Simulation summary

P6/mmm TaB2(10-12) on P63/mmc GaSe(0001) was studied in r2SCAN+rVV10 with HSE06 band edges (remark: this method failed a lab check: a barrier's change between two metals on one substrate), where its n-type Schottky barrier height equals 1.06 eV and its p-type Schottky barrier height equals 0.73 eV.
a (202̄3)-oriented RbScTe₂ surface (space group #194) was studied in r2SCAN+rVV10, where its E_surf equals 0.5 J/m².
Cu₄MgZr (space group #216) was studied in HSE06, where its Poisson's ratio (Voigt–Reuss–Hill average) equals 0.289, its isotropic aggregate V_P equals 5.159 km s⁻¹, its transverse elastic wave velocity in the polycrystal equals 2.811 km s⁻¹ and its Θ_D (elastic) equals 380.9 K.
Within r²SCAN, Mg4Zn3O7 (space group I4/mmm) is found to have a formation energy of -2.4 eV per atom.
Within r2SCAN+rVV10, Nb₂GaC(0001) [P6₃/mmc]/SrMg₂As₂(101̄1) [P3̄m1] (remark: this method failed a lab check: work of separation) is found to have a work of separation of 1.68 J/m².
Within HSE06, electrons in TlTmS2 (space group R-3m) is found to have a Seebeck coefficient at 600 K and a carrier concentration of 1e+18 cm⁻³ of -651 μV/K, a Seebeck coefficient at 600 K and a carrier concentration of 1e+19 cm⁻³ of -453 μV/K, a Seebeck coefficient at 600 K and a carrier concentration of 1e+20 cm⁻³ of -258 μV/K and a Seebeck coefficient at 600 K and a carrier concentration of 1e+21 cm⁻³ of -92 μV/K.
O₆OsSr₂Tl (space group #1) was studied in r²SCAN, where its total spin moment (SOC included) equals 0.94 μB per formula unit.
Within r²SCAN, CdCN2 (space group R-3m) is found to have an isotropic shear modulus μ (Hill approximation) of 23.52 GPa, a modulus of elasticity (Hill average) of 65.38 GPa, an elastic stiffness coefficient c11 of 121.9 GPa, an elastic stiffness coefficient c12 of 62.04 GPa, an elastic stiffness coefficient c13 of 81.50 GPa and an elastic stiffness coefficient c33 of 269.8 GPa.